With DFT-PBEsol, we obtain for Co₃PtCu (R3m, rhombohedral) (at 5 GPa) a magnetization M of 1.1 μ_B/atom.

With r2SCAN+U, we obtain for SrV₃(BO₃)₄ (P1, triclinic) a magnetization M of 0.2 μ_B/atom.

Calculations on TlSe-type thallium indium selenide with optB86b-vdW yield a magnetization M of 0.0 μ_B/atom.

With DFT (r2SCAN), we obtain for CuSeO₄ (cupric selenate) (P2₁/m, monoclinic) a magnetization M of 0.0 μ_B/atom.

With DFT (r2SCAN), we obtain for Sc₄CoPd₂Ag (R-3m, rhombohedral) a magnetization M of 0.0 μ_B/atom.

Calculations on RaSn (Cmcm, orthorhombic) with DFT (r2SCAN) yield a magnetization M of 0.0 μ_B/atom.

With r2SCAN+U, we obtain for EuCu(CO3)2 (C2/c) a magnetization M of 0.6 μ_B/atom.

Calculations on CeZn2Al2 (I4/mmm) with DFT (r2SCAN) yield a magnetization M of 0.0 μ_B/atom.

With DFT (r2SCAN), we obtain for CrNi₁₄Ir (Amm2, orthorhombic) a magnetization M of 0.8 μ_B/atom.

With DFT (r2SCAN), we obtain for CrNi₉Ge₂ (P4/mmm, tetragonal) (remark: the magnetic order is undecided) a magnetization M of 0.2 μ_B/atom.

With r2SCAN+U, we obtain for Mg2MnVO4 (P2/m) a magnetization M of 0.0 μ_B/atom.

With r2SCANh, we obtain for Ba₃Sm₄O₉ (C2/m, monoclinic) (remark: 4f moments left out) a magnetization M of 0.0 μ_B/atom.

Calculations on Na₃Np₄O₁₂ (R-3, rhombohedral) with r2SCAN+U yield a magnetization M of 0.0 μ_B/atom.

With DFT (r2SCAN), we obtain for Y₃PdSn₃ (C2/m, monoclinic) a magnetization M of 0.0 μ_B/atom.

Calculations on Na₂PuSbTe₄ (P2/m, monoclinic) with r2SCAN+rVV10 yield a magnetization M of 0.0 μ_B/atom.

With r2SCAN+rVV10, we obtain for Na₅AgI₄ (I4/mmm, tetragonal) a magnetization M of 0.0 μ_B/atom.